Simulation summary

* V (Im-3m): DFT (LDA) density of states within about 0.2 eV of the Fermi level 1.656 states/eV per atom, mean Fermi velocity 4.251 10⁵ m/s, Drude plasma energy (mean over directions) 8.803 eV, resistivity times mean free path, ρλ (mean over directions) 3.225 10⁻¹⁶ Ω m²; vs expt.: plasma energy 4.92 eV (from infrared Drude fit, optical)